Calculated properties

Compound & Theory & Calculated electronic band gap [eV] \\
\hline
PbFCl-type barium chloride fluoride & HSE & 6.83 \\